| Formula | Symmetry | Case | Functional | Surface energy σ [J/m2] |
|---|---|---|---|---|
| Ta2CoAl3 | P6_3/mmc | (10-10) surface, slab thickness = 8.8 Å | PET-OMat-S (machine-learned potential) | 1.91 |